Simulation summary

| Formula | Symmetry | Method | Result |
|---|---|---|---|
| monoclinic Bi$_{3}$NbO$_{5}$ | Pc, #7 | r2SCAN+rVV10 | cell volume (18 atoms) 306.0 Å³ |
| hexagonal CdO | P6$_{3}$mc, #186 | MACE-MPA-0 (machine-learned potential) | volume of the unit cell (8 atoms) 136.6 Å³ |
| monoclinic Co$_{4}$FeGa | C2/m, #12 | MACE-MPA-0 (machine-learned potential) | unit cell volume (Z = 2) 139.9 Å³ |
| Hg4SSe2Te | Pm | Stillinger-Weber (force field) | unit cell volume 228.7 Å³; number of formula units Z 1 |
| NaGa4 | I4/mmm | DFT-HSE06 | unit cell volume 201.4 Å³; number of formula units Z 2 |
| orthorhombic CGeRe$_{2}$Y | Cmcm, #63 | revPBE | unit-cell volume (20 atoms) 331.8 Å³ |
| TaNbSe5 | Cm | MACE-MPA-0 (machine-learned potential) | unit cell volume (Z = 2) 476.6 Å³ |
| Ag8Pt(BC4N4)7(CN)4 | Cm | PBE0 | conventional cell volume 3104 Å³; number of atoms in the cell 160 |
| hexagonal Co$_{3}$Ni$_{3}$ReW | P-6m2, #187 | DFT-r2SCAN | unit cell volume (Z = 1) 92.08 Å³ |
| C2H4N2Te2 | P21/c | HSE06+D3 | unit-cell volume (Z = 2) 330.2 Å³ |
| rhombohedral MgS$_{2}$Zn | R3m, #160 | DFT-HSE06 | volume of the conventional unit cell (hexagonal axes, 12 atoms) 256.3 Å³ |
| tetragonal BiGeIO$_{2}$ | I4mm, #107 | AM05 | unit cell volume 203.2 Å³; number of atoms in the cell 10 |